compound & symmetry & theory & remark & result \\
\hline
In2PAs & P3m1 & GFN1-xTB (tight binding) & - & unit cell volume 109.0 Å³; number of formula units Z 1 \\
FeIrO4 & I41md & r2SCAN & - & volume of the unit cell 247.4 Å³; number of formula units Z 4; volume per atom 10.31 Å³ \\
In5SbAs4 & Cm & PBE & - & cell volume 618.1 Å³; number of formula units Z 2; volume per atom 30.91 Å³ \\
BC8 Si & - & PBE & - & unit cell volume (16 atoms) 295.1 Å³ \\
Sn7Pb & P-43m & HSE06 & - & unit cell volume 287.7 Å³; number of atoms in the cell 8 \\
MgC4O4 & I41/amd & MACE-MPA-0 (machine-learned potential) & - & conventional cell volume (36 atoms) 425.2 Å³ \\
RbZnBP2O8 & P-1 & r2SCAN & - & unit-cell volume 353.6 Å³; number of atoms in the cell 26 \\
Rb4CaPu3O8 & R-3m & r2SCAN+U & - & unit cell volume (hexagonal axes, Z = 3) 866.4 Å³; volume per atom 18.05 Å³ \\
TiNbSi2 & Immm & PET-MAD-S 1.6 (machine-learned potential) & - & unit cell volume 120.9 Å³; number of formula units Z 2 \\
Cu4RuAl5 & P4/mmm & PET-OMat-S (machine-learned potential) & - & volume of the conventional unit cell (10 atoms) 133.3 Å³ \\
RbAgCl2 & P4/nmm & LDA & - & volume of the conventional unit cell 211.8 Å³; number of atoms in the cell 8; volume per atom 26.48 Å³ \\
Sr2ZrRuO6 & P4/mmm & PBEsol & not the ground state & volume of the conventional unit cell (10 atoms) 129.7 Å³ \\
InBiSSe2 & P3m1 & r2SCAN+rVV10 & - & cell volume V 131.9 Å³; number of atoms in the cell 5 \\
BaPbSn & P2/m & r2SCAN+rVV10 & - & volume of the unit cell 217.3 Å³; number of formula units Z 2 \\
AgCuAl2O4 & P-6m2 & SevenNet-l3i5 (machine-learned potential) & - & cell volume (8 atoms) 86.73 Å³; volume per atom 10.84 Å³ \\
K2InAs & P63/mmc & PBEsol & - & unit-cell volume (8 atoms) 251.4 Å³ \\
Nb & - & PBE & - & volume of the conventional unit cell 36.37 Å³; number of atoms in the cell 2 \\
Al3NbO7 & Pnma & PBEsol & - & conventional cell volume (44 atoms) 552.5 Å³; volume per atom 12.56 Å³ \\
BaHAsO3 & P21/m & r2SCAN & - & unit-cell volume (Z = 2) 180.0 Å³ \\
W7O18(PO4)2 & P321 & r2SCAN+U & - & unit cell volume (35 atoms) 529.9 Å³; volume per atom 15.14 Å³ \\
PbSnSe3 & Pnma & r2SCAN+rVV10 & - & unit cell volume 527.6 Å³; number of formula units Z 4 \\
Sr2Hg2Te3F2 & I-4m2 & r2SCAN & - & unit cell volume (18 atoms) 499.3 Å³; volume per atom 27.74 Å³ \\
fcc In & - & LDA & - & unit cell volume 99.40 Å³; number of atoms in the cell 4 \\
Zn2SiS4 & Pmc21 & r2SCANh & - & unit cell volume (Z = 4) 579.0 Å³; volume per atom 20.68 Å³ \\
SrMo2O4 & P-1 & r2SCAN+rVV10 & - & cell volume (Z = 4) 358.1 Å³ \\
ZnCo2O4 & Fd-3m & PBE & - & unit cell volume 542.6 Å³; number of atoms in the cell 56; volume per atom 9.690 Å³ \\
AgAuInAlS2Se2 & C2 & HSE06 & - & cell volume 391.9 Å³; number of atoms in the cell 16 \\
Sc4PtCu2Zn & R-3m & r2SCAN & - & conventional cell volume (hexagonal axes, Z = 3) 420.5 Å³ \\
AlB2-type HoB2 & - & PET-OMat (a learned potential that was trained on PBE), at its own relaxed structure and not DFT's & - & unit cell volume (Z = 1) 35.76 Å³; volume per atom 11.92 Å³ \\
Be6TeO5 & P31m & PET-OMAD-S (machine-learned potential) & - & unit cell volume 108.1 Å³; number of atoms in the cell 12; volume per atom 9.006 Å³ \\
Cu2MgO4 & I41/amd & r2SCAN+U & - & conventional cell volume (28 atoms) 313.0 Å³; volume per atom 11.18 Å³ \\
HfTaCN & R3m & SevenNet-0 (machine-learned potential) & - & volume of the conventional unit cell (hexagonal axes) 138.7 Å³; number of atoms in the cell 12; volume per atom 11.56 Å³ \\